Computed values

With r²SCAN, we obtain for LaZnGa in P63/mmc, #194 an unscreened plasma energy of the conduction electrons of 2.83 eV, a lowest principal unscreened plasma frequency of 2.01 eV, a lowest plasmon energy of 12.56 eV, a solar-weighted absorptance of an optically thick sample of 47 %, a VLT (10 nm film) of 31 % and a spectral width of the hyperbolic regime of 0.00 eV.

Calculations on Ta5GaB2 in I4/mcm, #140 with r²SCAN yield an unscreened plasma energy of the conduction electrons of 3.12 eV, a lowest principal unscreened plasma frequency of 3.02 eV, a lowest plasmon energy of 21.75 eV, a solar-weighted absorptance of an optically thick sample of 47 %, a VLT (10 nm film) of 24 % and a spectral width of the hyperbolic regime of 0.00 eV.